Calculated properties

Sr$_{2}$Cu$_{2}$MgO$_{2}$S$_{2}$ (I4/mmm) by MACE-MPA-0 (machine-learned potential) → lowest optical phonon frequency at Γ (imaginary shown as negative) 49.01 cm⁻¹
NbRhCo$_{4}$ (F$\bar{4}$3m), neutral cobalt vacancy, 24-atom cell, from the pure elements by vdW-DF2 (remark: doubtful: it includes the strain energy of another functional's geometry) → ΔE$_{f}$ 0.29 eV
Zr3Ni3PdAs4 (Pm) by r²SCAN → density of states at the Fermi energy 0.16 per eV per atom
R$\bar{3}$c FeBO$_{3}$(10$\bar{1}$4) covered by R$\bar{3}$c MgCO$_{3}$(10$\bar{1}$4) by r2SCAN+rVV10 with HSE06 band edges → valence-band edge of MgCO$_{3}$ above that of FeBO$_{3}$ -0.692 eV, conduction-band edge of MgCO$_{3}$ above that of FeBO$_{3}$ 2.73 eV
Sc$_{6}$S$_{5}$ (C2/m) by PET-OMAD-S (machine-learned potential) (remark: without LO-TO splitting) → highest Γ-point phonon frequency 370 cm⁻¹
Zn$_{3}$(AsO$_{4}$)$_{2}$ (trizinc diarsenate) (P2$_{1}$/c) by G0W0 from r2SCAN → one-shot GW band gap 5.31 eV
Hf$_{3}$FeNi$_{2}$ (Cmmm) by r²SCAN → magnetization 0.17 T, spin polarization at the Fermi level -15 %
Hf$_{5}$Ru$_{4}$Al (P4/mmm) by r²SCAN → reflectance at 450 nm 49 %, reflectance at 550 nm 52 %, reflectance at 633 nm 52 %, reflectance at 650 nm 53 %
Sn3SiGe4 (Pmm2), at 6 GPa by GFN1-xTB (tight binding) → volume per atom 25.0 A^3/atom
BaGaAlS$_{4}$ (P4/nbm), at 300 K by r2SCAN+rVV10 → cubic force at classical thermal amplitudes (% of harmonic) 17, 100 × τ$_{4ph}$⁻¹/τ$_{total}$⁻¹ for heat-carrying modes 7, percentage contribution of tunneling to thermal conductivity 3
Ruddlesden-Popper Sr$_{2}$FeO$_{4}$ (110) surface, half a plane of O termination above Sr$_{2}$FeO$_{2}$ by r²SCAN → isotropic part of the surface stress tensor (positive for tension) 0.6 N/m
K4AgCu3F12 (Im-3m) by r²SCAN → magnetic moment 0.00 μB/atom